Simulation summary

Formula, Symmetry, Case, Theory, Result, measured
SrMnIrP2, I-4m2, -, PBEsol+DMFT, electronic heat capacity coefficient γ 8.905 mJ/(mol K²), -
Hf3NbCN3, Immm, -, PBEsol+DMFT, electronic heat capacity coefficient γ 5.720 mJ/(mol K²), -
D019 WCo3, P63/mmc, -, r2SCAN, vibrational entropy (50 K) 5.2 J/(mol K); vibrational entropy (100 K) 27.2 J/(mol K); vibrational entropy (200 K) 74.4 J/(mol K); vibrational entropy (298 K) 109.2 J/(mol K); vibrational entropy (600 K) 176.0 J/(mol K); vibrational entropy (1000 K) 226.0 J/(mol K), -
Ti3InAl2, P4/mmm, -, r2SCAN, energy above hull 4 meV/atom; cohesive energy 4.32 eV/atom; states at Fermi level 0.72 per eV per atom; unenhanced Sommerfeld coefficient 10.14 mJ/(mol K²); density 5.08 g/cm³, -
Zr2MoSi2, P4/mbm, under +5.4% shear between [110] and [001], PBEsol+DMFT, electronic heat capacity coefficient γ 4.170 mJ/(mol K²), -
YSc3C2Te2, P3m1, -, r2SCAN, energy above hull 48 meV/atom; cohesive energy 5.52 eV/atom; states at Fermi level 0.18 per eV per atom; unenhanced Sommerfeld coefficient 3.36 mJ/(mol K²); density 5.41 g/cm³; formation energy with spin-orbit coupling -1.018 eV/atom, -
ordered Ba0.5Ca0.5S, R-3m, -, PBEsol, lowest optical phonon at the zone centre (negative if imaginary) 107.6 cm⁻¹; mean linear thermal expansion coefficient at 300 K 13.52 10⁻⁶/K; thermal expansion coefficient across the c axis at 300 K 13.94 10⁻⁶/K; thermal expansion coefficient along the c axis at 300 K 12.69 10⁻⁶/K; mean Grüneisen parameter at 300 K 1.460; heat capacity at constant pressure at 300 K 48.04 J/(mol K), -
Ti4AgN2, Cmcm, -, r2SCAN, energy above hull 113 meV/atom; cohesive energy 5.59 eV/atom; states at Fermi level 0.44 per eV per atom; unenhanced Sommerfeld coefficient 7.21 mJ/(mol K²); density 6.08 g/cm³, -
Sc3Zr2Zn, P4/mmm, -, r2SCAN, energy above hull 45 meV/atom; cohesive energy 4.27 eV/atom; states at Fermi level 0.83 per eV per atom; unenhanced Sommerfeld coefficient 11.70 mJ/(mol K²); density 4.81 g/cm³, -
monoclinic Ga2S3, Cc, -, "a learned potential, harmonic, on a structure that the potential relaxed and DFT didn't", ratio of the lowest phonon gap's upper edge to its lower (1 if there is no gap) by a learned potential 1.31; zero-point energy by a learned potential 44.0 meV per atom; vibrational entropy at 298 K by a learned potential 138.5 J/(mol K), standard entropy 142 J/(mol K)
Zr3Cu8, Pnma, -, r2SCAN, energy above hull 0.0 meV/atom; cohesive energy 4.57 eV/atom; states at Fermi level 0.59 per eV per atom; unenhanced Sommerfeld coefficient 15.3 mJ/(mol K²); density 8.23 g/cm³, -
NbNiSi, Pnma, -, r2SCAN, isochoric heat capacity (50 K) 9.6 J/(mol K); isochoric heat capacity (100 K) 32.4 J/(mol K); isochoric heat capacity (200 K) 56.7 J/(mol K); isochoric heat capacity (298 K) 65.4 J/(mol K); isochoric heat capacity (600 K) 72.3 J/(mol K); isochoric heat capacity (1000 K) 73.8 J/(mol K), -